Computed values

MgZn2Te3 [Cc] by r2SCAN+rVV10 → volume per atom 29.8 Å3/atom
NaOsO3 [R3] by DFT (r2SCAN) → convex hull distance ΔE_hull 93 meV atom⁻¹, cohesive energy 4.90 eV per atom, density 5.09 g/cm³, formation energy with SOC -1.350 eV per atom
La2SnBi [Cmcm] by r2SCAN+rVV10 → absorption cross section per unit volume of a small sphere in water from 400 to 700 nm 13 μm²/μm³, absorption cross section per unit volume of a small sphere in water from 700 to 1350 nm 5.3 μm²/μm³
Y3Sc2Cu3 [Immm] by DFT (r2SCAN) → high-energy cut-off of the phonon spectrum 30 meV
CaI2 [R-3m], two-dimensional (2D) nanosheet, 1-layer by PET-OMat-S+D3(BJ) (machine-learned potential) → cleavage energy E_cl 0.18 J m-2
K3Cr(AsO4)2 [P-3m1] by r2SCAN+U shifted to the HSE06 gap → n_∞ 1.74, ion-clamped dielectric constant 3.04, 589 nm refractive index 1.77, birefringence in the long-wavelength limit 0.006, Δn at 589 nm 0.006, Abbe no. 37
Ba8Sr2Ca [C2/m] by DFT (r2SCAN) → single-crystal elastic constant C11 22.2 GPa, single-crystal elastic constant C12 1.7 GPa, single-crystal elastic constant C13 4.0 GPa, single-crystal elastic constant C22 21.3 GPa, single-crystal elastic constant C23 6.3 GPa, single-crystal elastic constant C33 17.2 GPa
Sc4CSe2 [Cmmm] by DFT (r2SCAN) → shear modulus μ 50.4 GPa, Young's modulus (Y) 122 GPa, Poisson's coefficient ν 0.21, density 4.01 g/cm³, incompressibility K 67.7 GPa, elastic anisotropy index Aᵁ 0.56